Computed values

PBEsol+DMFT run on tetragonal Nb8Rh (space group I4/mmm, No. 139), (110) facet, slab thickness = 6.8 Å finished: electronic specific-heat coefficient γ = 29.349 mJ/(mol K²)
PBEsol+DMFT run on Ti2Au (space group I4/mmm) finished: electronic specific-heat coefficient γ = 3.306 mJ/(mol K²)
PBEsol+DMFT run on orthorhombic Ni5Pb (space group Cmmm, No. 65) finished: electronic specific-heat coefficient γ = 34.206 mJ/(mol K²)
PBEsol+DMFT run on cubic TaW2Cu (space group Fm-3m, No. 225) finished: electronic specific-heat coefficient γ = 7.088 mJ/(mol K²)
PBEsol+DMFT run on monoclinic MoBr4 (molybdenum(IV) bromide) (space group C2/m, No. 12), uniaxial [001] strain of +1.6% finished: electronic specific-heat coefficient γ = 23.785 mJ/(mol K²)
PBEsol+DMFT run on B19 TiAu (space group Pmma, No. 51), pressure: 2.5 GPa finished: electronic specific-heat coefficient γ = 12.556 mJ/(mol K²)
PBEsol+DMFT run on cubic VCo (space group Pm-3m, No. 221), with the lattice vectors of VRu finished: electronic specific-heat coefficient γ = 40.80 mJ/(mol K²)
PBEsol+DMFT run on monoclinic La3Fe2Ge4 (space group C2/m, No. 12), shear strain of +1.2% between the [100] and [010] directions finished: electronic specific-heat coefficient γ = 25.821 mJ/(mol K²)
PBEsol+DMFT run on monoclinic AgCuO2 (space group P21/c, No. 14) finished: electronic specific-heat coefficient γ = 4.028 mJ/(mol K²)
PBEsol+DMFT run on rhombohedral Ni4Zn (space group R-3m, No. 166), (10-11) facet, slab thickness = 4.3 Å finished: electronic specific-heat coefficient γ = 133.45 mJ/(mol K²)
PBEsol+DMFT run on orthorhombic V3Ir5 (space group Amm2, No. 38) finished: electronic specific-heat coefficient γ = 18.808 mJ/(mol K²)
PBEsol+DMFT run on Co2Pt3 (space group R-3m), on the lattice of Ir2Pt3 finished: electronic specific-heat coefficient γ = 122.20 mJ/(mol K²)